[r2SCAN] tetragonal AcMg2Cd4 [I4/mmm]: unit-cell volume (Z = 2) = 341.7 Å³
[r2SCAN] orthorhombic LiAg14In [Amm2]: unit-cell volume = 557.1 Å³, number of formula units Z = 2, volume per atom = 17.41 Å³